* ErSF (P4/nmm, No. 129): r2SCAN meta-GGA electron–LO-phonon coupling constant αe 1.41, polaron binding energy for electrons 63 meV, m*_pol (electron) 0.50 m0, Fröhlich coupling constant α for holes 1.97, hole polaron binding energy 88 meV, polaron-renormalized hole effective mass 1.1 m0